{"compound": "film of Fm-3m Pd(111) on C2/m HgCdO2(11-1), lattice match 2", "method": "r²SCAN+rVV10", "d_min (film–substrate) [Å]": 2.07, "dipole potential step across the interface [eV]": 0.583}
{"compound": "La2NiO4", "space_group": "#64", "system": "oxygen 1s core state", "method": "r²SCAN+U", "E_B measured from E_VBM [eV]": 528.62}
{"compound": "La3IrPd2Sn3", "space_group": "P-62m", "method": "hybrid DFT (HSE06)", "calculated band-gap energy [eV]": 0.00}
{"compound": "K2BaNp2S7", "space_group": "#139", "method": "hybrid DFT (HSE06)", "calculated band-gap energy [eV]": 1.17}
{"compound": "Tl2AlPu3O12", "space_group": "#12", "method": "r²SCAN+U", "mean net atomic charge of Tl from Bader analysis [e]": 0.87, "mean net atomic charge of Al from Bader analysis [e]": 2.60, "mean net atomic charge of Pu from Bader analysis [e]": 2.71, "mean net atomic charge of O from Bader analysis [e]": -1.04}
{"compound": "HfNiSb", "space_group": "#187", "method": "DFT (r2SCAN)", "number of electrons in occupied 5p states per Sb atom": 3.7, "DOS-weighted average of E − E_F over occupied Sb 5p states [eV]": -4.36}
{"compound": "SrMgZn2Ge2", "space_group": "#164", "system": "-2.4% biaxial strain in the (0001) plane, other dimensions held", "method": "hybrid DFT (HSE06)", "wavenumber of the lowest-lying optical phonon at the Brillouin zone centre (negative if imaginary) [cm-1]": 55.94}
{"compound": "Ba2MgSi2O7", "space_group": "C2/c", "method": "r²SCAN shifted to the HSE06 gap", "direct absorption onset at α = 1 μm⁻¹ [eV]": 6.74, "calculated absorption onset relative to the band gap [eV]": 0.48, "direct absorption onset at α = 10 μm⁻¹ [eV]": 7.49, "589 nm absorption coefficient due to k-conserving transitions [per μm]": 0.00, "ideal solar cell efficiency for a 0.5 μm thick absorber with direct absorption only [%]": 0.0}
{"compound": "TeSe5", "space_group": "#5", "method": "HSE06 + SOC", "undoped electrical conductivity over relaxation time along the best-conducting direction at 900 K [×10¹⁸ per Ω m s]": 0.0069, "undoped σ/τ along the second-best conducting axis at 900 K [×10¹⁸ per Ω m s]": 0.0031, "undoped σ/τ along the least conducting axis at 900 K [×10¹⁸ per Ω m s]": 0.0030}
{"compound": "La2Zn2O5", "space_group": "#62", "system": "point defect La_{Zn}, site 4c at 0.04 0.25 0.95, in the growth that favours it most", "method": "r²SCAN with HSE06 band edges", "defect formation enthalpy with the Fermi energy at midgap [eV]": 1.89}
{"compound": "VCo3", "space_group": "#221", "method": "hybrid DFT (HSE06)", "calculated band-gap energy [eV]": 0.00}
{"compound": "HfPd5In2", "space_group": "I4/mmm", "method": "DFT (r2SCAN)", "ω_p [eV]": 3.84, "√⟨v_F²⟩ [×10⁵ m/s]": 6.49, "figure of merit ρ_0λ [×10⁻¹⁶ Ω m²]": 23.3, "lowest plasma frequency ω_p [eV]": 3.43, "largest principal plasma frequency [eV]": 4.03, "ρ_0λ along the best axis [×10⁻¹⁶ Ω m²]": 21.4}
{"compound": "RbCaUI6", "space_group": "#163", "method": "r²SCAN+U", "avg. Bader vol. (Rb) [Å³]": 31.9, "avg. Bader vol. (Ca) [Å³]": 14.8, "avg. Bader vol. (U) [Å³]": 24.5, "avg. Bader vol. (I) [Å³]": 58.3}
{"compound": "C10H16O2", "space_group": "#4", "method": "hybrid DFT (HSE06)", "calculated band-gap energy [eV]": 6.18}
{"compound": "Sc2MnZn", "space_group": "#123", "method": "DFT (r2SCAN)", "magnetic moment [Bohr magnetons per atom]": 0.72}
{"compound": "TiTa2Nb", "space_group": "#225", "method": "DFT (r2SCAN)", "Fermi-level density of states g(E_F) in the presence of SOC [per eV per atom]": 1.40, "cohesive energy E_c including the spin-orbit interaction [eV/atom]": 6.46}
{"compound": "Rb3NpSe4", "space_group": "#13", "method": "r²SCAN+rVV10", "avg. Bader vol. (Rb) [Å³]": 29.8, "avg. Bader vol. (Np) [Å³]": 20.2, "avg. Bader vol. (Se) [Å³]": 41.3}
{"compound": "Mn0.5Zr0.5Pt3", "space_group": "Pm-3m", "system": "random alloy", "method": "DFT (r2SCAN)", "volume [Å^3/atom]": 15.7}
{"compound": "Sr2ZnSbN", "space_group": "#11", "method": "r²SCAN+rVV10 and r²SCAN", "electron Fröhlich coupling constant": 1.14, "stabilisation energy of the electron polaron [meV]": 38, "e⁻ polaron eff. mass [m_0]": 0.92, "Fröhlich α (holes)": 0.800, "polaron binding energy for holes [meV]": 26, "effective mass of the hole polaron [m_0]": 0.28}
{"compound": "LiScTi2O6", "space_group": "#146", "system": "neutral point defect Va_{Li}, 40-atom cell, from the pure elements", "method": "SevenNet-0 (machine-learned potential)", "defect formation enthalpy ΔH_f [eV]": 4.27}
{"compound": "PbSnBrCl3", "space_group": "Cmcm", "method": "r²SCAN+rVV10", "hull distance [meV/atom]": 132, "atomisation energy per atom [eV/atom]": 3.12, "ρ_calc [g/cm³]": 4.09, "ΔE_f with SOC [eV/atom]": -1.067}
{"compound": "Mg2La3Ga", "space_group": "Cmmm", "method": "SG4", "volume [Å^3/atom]": 28.3}
{"compound": "MgHfN2", "space_group": "#166", "method": "DFT (r2SCAN)", "highest longitudinal-optic (LO) polar mode frequency [cm-1]": 675}
{"compound": "ScMg2Au4Al", "space_group": "#166", "method": "DFT (r2SCAN)", "bulk modulus B_0 [GPa]": 107}
{"compound": "Ba2ZnSbP(10-1) slab", "space_group": "#11", "system": "Sb termination above Ba, from the bulk band edges", "method": "r²SCAN+rVV10", "surface electron affinity (EA) [eV]": 2.56}
{"compound": "film of P4/nmm SrTiN2(001) on Pm-3m BaSnO3(100)", "method": "r²SCAN+rVV10", "work per unit area to separate the interface into two free surfaces [J/m2]": 1.35, "d_min (film–substrate) [Å]": 2.45, "dipole potential step across the interface [eV]": -2.60}
{"compound": "Ca4Ag2ZnGa", "space_group": "#166", "system": "point defect Li_{Ag}, 1 in 8", "method": "MACE-MPA-0 (machine-learned potential)", "substitution energy E_sub [eV]": 0.50}
{"compound": "Y2NiPt", "space_group": "#26", "method": "DFT (r2SCAN)", "CIE L*": 79, "CIELAB a* (+ red, − green)": -1, "b* coordinate in CIELAB colour space": 3, "CIELAB chroma C*": 3}
{"compound": "Al31VTe18S30(010) slab", "space_group": "#1", "method": "DFT (r2SCAN)", "r²SCAN adsorption energy E_ads of molecularly adsorbed NH3 [eV]": -1.92}
{"compound": "Ba3As2", "space_group": "P-3m1", "method": "rev-vdW-DF2", "ΔE_f [eV/atom]": -1.11}
{"compound": "Ca2PdAu3In2", "space_group": "#156", "method": "DFT (r2SCAN)", "calculated band-gap energy [eV]": 0.00}
{"compound": "HoH2I", "space_group": "#166", "method": "r²SCAN+rVV10", "ρ_calc [g/cm³]": 7.02, "formation energy with respect to competing phases [meV/atom]": 4}